First-principles data

1. CuPuBr6 in C2/m: r2SCAN+U+rVV10 calculated band gap 0.72 eV
2. tetragonal MgFePt$_{2}$ in P4/mmm: DFT-r2SCAN volume 14.7 Å³ per atom
3. tetragonal Na$_{2}$Mn$_{2}$O$_{3}$ in P4$_{3}$2$_{1}$2: r2SCAN+U bulk modulus 73 GPa
4. PaPtMnO6 in C2/c: DFT-r2SCAN vibrational free energy (50 K) 65 meV/atom, vibrational free energy (100 K) 63 meV/atom, vibrational free energy (200 K) 54 meV/atom, vibrational free energy (298 K) 37 meV/atom, vibrational free energy (600 K) -50 meV/atom, vibrational free energy (1000 K) -221 meV/atom
5. trigonal Ba$_{2}$La$_{3}$Ti$_{3}$NbO$_{15}$ in P3c1: DFT-r2SCAN mean Bader basin volume (Ba) 21.9 Å³, mean Bader basin volume (La) 17.6 Å³, mean Bader basin volume (Ti) 6.9 Å³, mean Bader basin volume (Nb) 9.0 Å³, mean Bader basin volume (O) 12.8 Å³
6. cubic TlCoF$_{3}$ in Pm$\bar{3}$m: r2SCAN+U nearest neighbours (Co–F) 2.07 Å, nearest neighbours (Tl–F) 2.92 Å
7. orthorhombic AgNTe$_{2}$ in Cmmm: r2SCAN+rVV10 elastic constant (C11) 92.0 GPa, elastic constant (C12) 5.8 GPa, elastic constant (C13) 1.3 GPa, elastic constant (C22) 27.0 GPa, elastic constant (C23) 6.5 GPa, elastic constant (C33) 9.2 GPa
8. monoclinic SrGaF$_{5}$ in C2/c, n-type carriers: r2SCAN + SOC Seebeck coefficient at 300 K (doping 1e+18 per cm³) -423 μV/K, Seebeck coefficient at 300 K (doping 1e+19 per cm³) -231 μV/K, Seebeck coefficient at 300 K (doping 1e+20 per cm³) -78 μV/K
9. TcP3 in Pnma, (201) surface, ending in P over P, P and P, from the bulk band edges: DFT-HSE06 surface ionization energy 5.70 eV
10. Ag2SiTe3 in Cc: r2SCAN + SOC (remark: The undoped crystal's own electrons and holes change the coefficient by 10 μV/K or more up to 10¹⁸ per cm³ at 600 K and up to 10¹⁹ at 900 K, and the second set's often at heavier doping and lower temperature too. Those values hang on the gap, and on giving electrons and holes the same relaxation time. r2SCAN usually makes a gap too narrow. HSE06 gives these bands a gap of 0.94 eV) undoped Seebeck coefficient with scattering by density of states (300 K) -927 μV/K, undoped Seebeck coefficient with scattering by density of states (600 K) -479 μV/K, undoped Seebeck coefficient with scattering by density of states (900 K) -318 μV/K
11. hexagonal CaNi$_{4}$Cu in P$\bar{6}$m2: DFT-r2SCAN states at the Fermi level 0.67 per eV per atom
12. monoclinic Cd$_{2}$Mn$_{3}$O$_{8}$ in C2/m: r2SCAN+U shear modulus 57.1 GPa, Young's modulus 153 GPa, Poisson ratio 0.34, density 5.86 g/cm³, hydrostatic bulk modulus 156 GPa, universal anisotropy index 1.3
13. Mg3CdO4 in Pmn21, (100) surface, ending in O over 2 Mg and, on the other side, ending in MgCdO2 over O: DFT-r2SCAN mean surface energy 1.37 J/m², filled surface states above valence top 0.35 eV, mean tensile surface stress averaged over directions -0.2 N/m
14. tetragonal CaCo$_{2}$C$_{2}$ in I4/mmm: DFT-r2SCAN nearest neighbours (Co–C) 1.92 Å, nearest neighbours (Ca–C) 2.85 Å
15. orthorhombic HfCoB$_{4}$ in Pbam: DFT-r2SCAN mean Bader basin volume (Hf) 11.1 Å³, mean Bader basin volume (Co) 9.1 Å³, mean Bader basin volume (B) 7.8 Å³
16. tetragonal Cr$_{2}$Pd$_{9}$Cu in P4/mmm: DFT-r2SCAN mean Bader basin volume (Cr) 10.6 Å³, mean Bader basin volume (Pd) 15.8 Å³, mean Bader basin volume (Cu) 11.3 Å³
17. monoclinic Sr$_{6}$AsP$_{3}$ in P2$_{1}$/c: r2SCAN+rVV10 shifted to the HSE06 gap refractive index at long wavelengths 2.61, electronic permittivity 6.80, refractive index at 589 nm 3.21, birefringence at long wavelengths 0.048, birefringence at 589 nm 0.163, onset of direct absorption at 1 per μm 1.74 eV
18. Sc2SmNa3Te6 in C2/m: r2SCAN+rVV10 (remark: 4f levels left out) energy above hull 9 meV/atom, density 5.01 g/cm³, formation energy with spin-orbit coupling -1.445 eV/atom
19. monoclinic C$_{2}$H$_{5}$NaO$_{6}$P$_{2}$Zn in P2$_{1}$/c, S$_{\mathrm{O}}$ center, 4e site (0.43, 0.08, 0.14), in equilibrium with the decomposition products of the host: r2SCAN+rVV10 with HSE06 band edges formation energy with Fermi level in mid gap 0.94 eV
20. monoclinic Cu$_{2}$InAlS$_{2}$Se$_{2}$ in C2: DFT-r2SCAN lowest optical phonon at the zone centre (negative if imaginary) 62.40 cm⁻¹
21. La5AuGe2 in I4/mcm: DFT-r2SCAN states at the Fermi level 0.64 per eV per atom
22. CaNiAl in Pnma: DFT-r2SCAN interband ε2 (3 eV) 8.1, interband ε2 (5 eV) 3.4
23. monoclinic Bi$_{2}$Pd(SeO$_{3}$)$_{4}$ in P2$_{1}$/c: DFT-r2SCAN elastic constant (C11) 59.6 GPa, elastic constant (C12) 21.4 GPa, elastic constant (C13) 32.7 GPa, elastic constant (C22) 52.9 GPa, elastic constant (C23) 37.1 GPa, elastic constant (C33) 109 GPa
24. tetragonal Zr$_{2}$Ni$_{2}$In in P4/mbm: DFT-r2SCAN quadrupole coupling size (Ni) 19.6 MHz, highest NQR line (Ni) 10.4 MHz, field gradient Vzz (In) 11.4 ×10²¹ V/m², field gradient's asymmetry (In) 0.00, quadrupole coupling size (In) 213 MHz, highest NQR line (In) 35.5 MHz